First-principles data

At the r2SCAN level, Pd4Au4Bi (C2/m) shows a cell volume V of 308.9 Å³ and a number of atoms in the cell of 18.